GaAu$_3$Sc$_4$ (space group #166) by r2SCAN => mean Bader charge (Sc) 1.61 e, mean Bader charge (Au) -1.80 e, mean Bader charge (Ga) -1.03 e